Computed values

* Ba₃PdAl₁₀O₂₀ (barium palladium aluminum oxide) (C2/m): r2SCAN (remark: without LO-TO splitting) maximum zone-center phonon frequency (no LO-TO splitting) 939 1/cm
* Ag₂MnF₆ (silver manganese fluoride) (P3̄): r²SCAN+U (remark: without LO-TO splitting) maximum zone-center phonon frequency (no LO-TO splitting) 573 1/cm